{"formula": "TaTe2 (tantalum ditelluride)", "sg": "R3m, No. 160", "case": "6 GPa", "xc": "HSE06+D3(BJ)", "electronic DOS in a window of about ±0.2 eV centered on the Fermi energy [states/eV per atom]": 0.613, "average Fermi velocity [10⁵ m/s]": 3.861, "G_VRH [GPa]": 58.37, "E_VRH [GPa]": 144.5, "C11 [GPa]": 175.4, "C12 [GPa]": 59.37}
{"formula": "TiMoC", "sg": "R-3m", "xc": "HISS", "electronic DOS in a window of about ±0.2 eV centered on the Fermi energy [states/eV per atom]": 0.573}
{"formula": "CSi3", "sg": "P3m1, No. 156", "xc": "DFT (LDA)", "electronic DOS in a window of about ±0.2 eV centered on the Fermi energy [states/eV per atom]": 0.219, "average Fermi velocity [10⁵ m/s]": 5.021}
{"formula": "Nb3Si2", "sg": "P4/mbm, No. 127", "case": "(100) biaxial strain, ε = -1.6%", "xc": "WC", "electronic DOS in a window of about ±0.2 eV centered on the Fermi energy [states/eV per atom]": 0.684}
{"formula": "ordered Hf0.5Zr1.5Pd", "sg": "P4mm, No. 99", "case": "8 GPa", "xc": "r2SCAN+SOC", "electronic DOS in a window of about ±0.2 eV centered on the Fermi energy [states/eV per atom]": 0.597}
{"formula": "AgMnO2", "sg": "C2/m, No. 12", "case": "(100) biaxial strain, ε = +1%", "xc": "TPSS", "remark": "not the ground state", "electronic DOS in a window of about ±0.2 eV centered on the Fermi energy [states/eV per atom]": 0.068, "spin polarization P close to the Fermi level [%]": 76.38, "max. atomic spin moment ms [μB]": 3.612}
{"formula": "Mn2Pd3Ni", "sg": "C2/m, No. 12", "case": "-0.8% uniaxial strain parallel to [010]", "xc": "AM05", "electronic DOS in a window of about ±0.2 eV centered on the Fermi energy [states/eV per atom]": 0.688, "spin polarization P close to the Fermi level [%]": -31.15, "max. atomic spin moment ms [μB]": 3.936}
{"formula": "MgMn4Sn", "sg": "F-43m, No. 216", "xc": "OFR2", "electronic DOS in a window of about ±0.2 eV centered on the Fermi energy [states/eV per atom]": 1.233}
{"formula": "Pd4As(0 0 1) slab", "sg": "P-421c, No. 114", "case": "film thickness 5.7 Å", "xc": "DFT-PBEsol", "electronic DOS in a window of about ±0.2 eV centered on the Fermi energy [states/eV per atom]": 0.576}
{"formula": "TaSi2", "sg": "Cmcm", "xc": "DFT (LDA)", "electronic DOS in a window of about ±0.2 eV centered on the Fermi energy [states/eV per atom]": 0.409}
{"formula": "In3Al2N3As2", "sg": "Cm, No. 8", "xc": "DFT-r2SCAN", "electronic DOS in a window of about ±0.2 eV centered on the Fermi energy [states/eV per atom]": 0.052}
{"formula": "TiTaNbRu3", "sg": "P4mm, No. 99", "xc": "DFT-PBEsol", "electronic DOS in a window of about ±0.2 eV centered on the Fermi energy [states/eV per atom]": 0.793, "G_VRH [GPa]": 92.32, "E_VRH [GPa]": 246.0, "C11 [GPa]": 408.1, "C12 [GPa]": 146.2, "C13 [GPa]": 187.7}
{"formula": "YPd5Se", "sg": "P4/mmm, No. 123", "xc": "DFT-PBEsol", "electronic DOS in a window of about ±0.2 eV centered on the Fermi energy [states/eV per atom]": 0.451}
{"formula": "InSnSe3", "sg": "P-31m", "xc": "DFT (LDA)", "electronic DOS in a window of about ±0.2 eV centered on the Fermi energy [states/eV per atom]": 0.057}
{"formula": "Zr3TaN", "sg": "Pm-3m", "case": "on the lattice of Ti3TaN", "xc": "HISS+SOC", "electronic DOS in a window of about ±0.2 eV centered on the Fermi energy [states/eV per atom]": 0.389}
{"formula": "MoRu6Co", "sg": "Cmm2", "xc": "DFT (LDA)", "electronic DOS in a window of about ±0.2 eV centered on the Fermi energy [states/eV per atom]": 0.980}
{"formula": "TaZnCd2In3", "sg": "C2/m", "xc": "vdW-DF", "electronic DOS in a window of about ±0.2 eV centered on the Fermi energy [states/eV per atom]": 0.271}
{"formula": "NiGaSn2O6", "sg": "R3", "xc": "DFT-PBEsol", "electronic DOS in a window of about ±0.2 eV centered on the Fermi energy [states/eV per atom]": 0.335, "spin polarization P close to the Fermi level [%]": -81.31, "max. atomic spin moment ms [μB]": 1.294}
{"formula": "BaHfPd2Sb2", "sg": "P-3m1, No. 164", "xc": "WC", "electronic DOS in a window of about ±0.2 eV centered on the Fermi energy [states/eV per atom]": 0.373}
{"formula": "PrInSe2", "sg": "Amm2, No. 38", "xc": "WC", "electronic DOS in a window of about ±0.2 eV centered on the Fermi energy [states/eV per atom]": 3.683, "average Fermi velocity [10⁵ m/s]": 0.313, "spin polarization P close to the Fermi level [%]": 97.93, "max. atomic spin moment ms [μB]": 2.106}
{"formula": "TiMoS2Te2", "sg": "P3m1, No. 156", "case": "shear strain of +3% between the [11-20] and [0001] directions", "xc": "r2SCAN+D3(BJ)", "electronic DOS in a window of about ±0.2 eV centered on the Fermi energy [states/eV per atom]": 0.247, "strain-induced change in total energy [meV per atom]": 0.646, "shear stress τ [GPa]": 0.286}
{"formula": "Gd2Pt5Si2", "sg": "P4/mmm, No. 123", "xc": "TM", "electronic DOS in a window of about ±0.2 eV centered on the Fermi energy [states/eV per atom]": 0.384, "spin polarization P close to the Fermi level [%]": -4.60, "max. atomic spin moment ms [μB]": 6.785}
{"formula": "Zr5Li", "sg": "P4/mmm, No. 123", "xc": "DFT-PBEsol", "electronic DOS in a window of about ±0.2 eV centered on the Fermi energy [states/eV per atom]": 1.114, "G_VRH [GPa]": 30.56, "E_VRH [GPa]": 78.18, "C11 [GPa]": 127.7, "C12 [GPa]": 25.53, "C13 [GPa]": 48.76}
{"formula": "Au6Ag5Cu(0 0 1) slab", "sg": "Immm, No. 71", "case": "film thickness 12.1 Å", "xc": "SG4", "remark": "doubtful", "electronic DOS in a window of about ±0.2 eV centered on the Fermi energy [states/eV per atom]": 0.318}
{"formula": "Ca2PtAu", "sg": "Amm2, No. 38", "case": "+1.2% uniaxial strain parallel to [100]", "xc": "vdW-DF2", "electronic DOS in a window of about ±0.2 eV centered on the Fermi energy [states/eV per atom]": 0.387, "average Fermi velocity [10⁵ m/s]": 6.397, "strain-induced change in total energy [meV per atom]": 0.406, "uniaxial stress (tension positive) [GPa]": 0.504}
{"formula": "Al2Cu", "sg": "C2/m, No. 12", "xc": "OFR2", "electronic DOS in a window of about ±0.2 eV centered on the Fermi energy [states/eV per atom]": 0.303}
{"formula": "Ti3Sn", "sg": "Pm-3m, No. 221", "case": "-0.5% uniaxial strain parallel to [111]", "xc": "vdW-DF-cx", "electronic DOS in a window of about ±0.2 eV centered on the Fermi energy [states/eV per atom]": 1.469, "strain-induced change in total energy [meV per atom]": 0.397, "uniaxial stress (tension positive) [GPa]": -1.123}
{"formula": "YPd2Ge2", "sg": "I4/mmm", "case": "-0.5% uniaxial strain along [100]", "xc": "DFT-PBEsol", "electronic DOS in a window of about ±0.2 eV centered on the Fermi energy [states/eV per atom]": 0.533, "strain-induced change in total energy [meV per atom]": 0.115, "uniaxial stress (tension positive) [GPa]": -0.468}
{"formula": "MoCu8", "sg": "I4/mmm, No. 139", "xc": "MS-PBEl", "electronic DOS in a window of about ±0.2 eV centered on the Fermi energy [states/eV per atom]": 0.474}
{"formula": "Au8InSn2(1 0 0) slab", "sg": "C2/m, No. 12", "case": "film thickness 22.1 Å", "xc": "vdW-DF3-opt1", "electronic DOS in a window of about ±0.2 eV centered on the Fermi energy [states/eV per atom]": 0.358}
{"formula": "Cr5Al2CN2", "sg": "R-3m, No. 166", "case": "at the lattice parameters of Ti5Al2CN2", "xc": "DFT-HSE06", "electronic DOS in a window of about ±0.2 eV centered on the Fermi energy [states/eV per atom]": 0.334, "spin polarization P close to the Fermi level [%]": 37.37, "max. atomic spin moment ms [μB]": 2.946}
{"formula": "Ti3Zn2Si", "sg": "P4/mmm, No. 123", "case": "at the lattice parameters of Ti3Zn2Ga", "xc": "LDA (VWN)", "electronic DOS in a window of about ±0.2 eV centered on the Fermi energy [states/eV per atom]": 1.006}